Computed values

Within r2SCAN with HSE06 band edges, Au5Sn on CdSe(0001) (remark: this method failed its lab check) is found to have an electron barrier of 0.12 eV and a hole barrier of 1.30 eV.